Calculations on CuGaC$_4$PN$_3$ (space group R3m) with PBEsol yield an average high-frequency dielectric constant of 3.005, a zero-frequency electronic refractive index (directional average) of 1.734 and a n$_e$ − n$_o$ of 0.228.

Calculations on Ca$_2$ScTaO$_6$ (space group Fm$\bar{3}$m) with r2SCAN yield an average high-frequency dielectric constant of 4.303, a zero-frequency electronic refractive index (directional average) of 2.074 and a n$_e$ − n$_o$ of 0.000.

Calculations on K$_3$RbBeAs$_2$ (space group R3m) (in the unit cell of K$_3$RbBeP$_2$) with PBEsol (remark: doubtful) yield an average high-frequency dielectric constant of 4.729 and a zero-frequency electronic refractive index (directional average) of 2.175.

Calculations on zinc selenide (ZnSe) (space group P4$_2$/mnm) with r2SCAN yield an average high-frequency dielectric constant of 6.028, a zero-frequency electronic refractive index (directional average) of 2.455 and a n$_e$ − n$_o$ of 0.008. Measurements on ZnSe (F-43m) find a refractive index of 2.4 (mean value). Measurements on ZnSe (phase not stated) find an electronic permittivity of 5.9 (optical dielectric constant).